Calculated properties

According to r²SCAN, CuF6Pd2 in P21/c has a unit cell volume of 235.1 Å³ and a number of formula units Z of 2.

At the MACE-MPA-0 (machine-learned potential) level, SrGaTlS4 in P4/nbm shows a cell volume V of 363.7 Å³ and a number of atoms in the cell of 14.

At the GGA-PBEsol level, Ag2BeS2SnTe2 in C2 shows a volume of the unit cell (Z = 2) of 393.6 Å³.

At the LDA level, ordered GaTe0.5S0.5 in R-3m shows a unit cell volume (hexagonal axes) of 249.7 Å³ and a number of atoms in the cell of 12.